Crystal	Space group	Functional	Relative contribution of polar optical phonons to electron scattering in the pure crystal at 300 K [%]	Ratio of the maximum n-type power factor along the best axis to the worst-axis power factor at the same carrier concentration (AMSET, 300 K)	n-type PF_max at 300 K (AMSET, best axis) [μW/(cm K²)]	Electrical conductivity at an electron concentration of 10¹⁹ cm⁻³ and 300 K (AMSET) [S/cm]	Electron drift mobility μ computed using AMSET at a carrier density of 10¹⁹ cm⁻³ and 300 K [cm²/Vs]
ordered MoTe0.5Se1.5	P3m1	AMSET without the carriers' screening of phonons (r²SCAN's bands fitted to HSE06's, with spin-orbit coupling)	40	1.1	39.4	172	107
ordered GeTe0.75Se0.25	R3m	AMSET without the carriers' screening of phonons (r²SCAN's bands fitted to HSE06's, with spin-orbit coupling)	85	1.3	16.7	252	157